compound; symmetry; method; result
CuIn3Sb2Te2; P-4m2, no. 115; rev-vdW-DF2; "conventional cell volume 272.8 Å³; number of formula units Z 1"
cadmium zinc telluride CdZnTe2; P3m1, no. 156; vdW-DF-C09; unit cell volume (4 atoms) 127.0 Å³
γ-TiAl; -; LDA; "unit cell volume 30.71 Å³; number of formula units Z 1"
magnesium cadmium mercury selenide Mg4CdHgSe6; P1, no. 1; HSE06; cell volume V (12 atoms) 326.4 Å³
1T-TiS2; -; r2SCAN0; "cell volume 61.08 Å³; number of atoms in the cell 3"
YAsTe; Pnma, no. 62; r²SCAN; "conventional cell volume (Z = 4) 305.5 Å³; volume per atom 25.46 Å³"
intermetallic Co3Al2; R-3m, no. 166; r²SCAN; "volume of the unit cell (hexagonal axes, Z = 6) 384.2 Å³; volume per atom 12.81 Å³"
ruthenium palladium germanide RuPd3Ge4; Pm, no. 6; optPBE-vdW; "volume of the conventional unit cell (Z = 1) 130.6 Å³; volume per atom 16.32 Å³"
hafnium zirconium oxide Hf3ZrO8; Pm, no. 6; r²SCAN; "cell volume V 118.3 Å³; number of formula units Z 1"
hafnium zirconium nitride Hf4ZrN5; Immm, no. 71; PBE; "volume of the unit cell 236.2 Å³; number of formula units Z 2; volume per atom 11.81 Å³"
lithium manganese oxide LiMn3O6; Cm, no. 8; r²SCAN; volume of the unit cell (20 atoms) 190.0 Å³
intermetallic MnFeCo2; Fm-3m, no. 225; OFR2; "unit cell volume 180.0 Å³; number of formula units Z 4"
intermetallic TaNiCu4; F-43m, no. 216; EAM (force field); "volume of the conventional unit cell 302.1 Å³; number of atoms in the cell 24"
platinum iridium bromide PtIrBr7; C2/m, no. 12; r2SCAN+rVV10; "unit-cell volume (36 atoms) 968.0 Å³; volume per atom 26.89 Å³"
yttrium zinc fluoride YZnF5; I-4m2, no. 119; PBE; "unit-cell volume 257.6 Å³; number of atoms in the cell 14; volume per atom 18.40 Å³"
Y2In2Te3Se; R3m, no. 160; r²SCAN; "unit cell volume (hexagonal axes) 784.1 Å³; number of formula units Z 3"
lithium calcium magnesium nitride Li2CaMgN2; P21/m, no. 11; r²SCAN; "unit cell volume 146.2 Å³; number of formula units Z 2; volume per atom 12.18 Å³"
Ba3GeN; Pm-3m, no. 221; LAK; unit-cell volume (5 atoms) 168.1 Å³
thallium palladium selenide Tl2PdSe2; Pbam, no. 55; rev-vdW-DF2; "cell volume 258.2 Å³; number of formula units Z 2"
In3P2As; I-4m2, no. 119; PBE; "conventional cell volume 328.0 Å³; number of atoms in the cell 12; volume per atom 27.33 Å³"
Ag15CdMnIn15Se16S16; P2; r2SCAN+rVV10; "volume of the unit cell 1647 Å³; number of formula units Z 1; volume per atom 25.73 Å³"
orthorhombic CdP2; -; HSE06; "volume of the unit cell (Z = 4) 281.6 Å³; volume per atom 23.47 Å³"
CdBe3S2Te2; Cmm2, no. 35; SevenNet-0 (machine-learned potential); volume of the conventional unit cell (16 atoms) 338.8 Å³
calcium magnesium gallium nitride Ca2MgGa2N4; Cm, no. 8; r²SCAN; cell volume V (18 atoms) 242.5 Å³